Formula & Symmetry & Theory & Bulk modulus [GPa] \\
\hline
BaO$_8$Se$_2$Sr & R-3, #148 & SevenNet-0 (machine-learned potential) & 38 \\